Computed values

ZrVGa (space group P4/nmm)
functional: HSE06
lowest optical phonon at the zone centre (negative if imaginary): 108.3 cm⁻¹